First-principles data

Within r²SCAN+rVV10, the 189Os Mössbauer effect in Na3OsBr8 (space group C222) is found to have an isomer shift against a source of ¹⁸⁹Ir (Os) of 0.49 mm/s.
Within DFT (r2SCAN), the 189Os Mössbauer effect in Zr2MnOs3 (space group R-3m) is found to have an isomer shift against a source of ¹⁸⁹Ir (Os) of -1.43 mm/s.
The 189Os Mössbauer effect in AcCrOsO6 (space group P312) was studied in DFT (r2SCAN), where its isomer shift against a source of ¹⁸⁹Ir (Os) equals -0.75 mm/s.
The 189Os Mössbauer effect in ThOsSi3 (space group I4mm) was studied in DFT (r2SCAN), where its isomer shift against a source of ¹⁸⁹Ir (Os) equals -0.37 mm/s.
Within DFT (r2SCAN), the 189Os Mössbauer spectrum of SrGaOsO6 (space group P312) is found to have an isomer shift against a source of ¹⁸⁹Ir (Os) of -1.90 mm/s.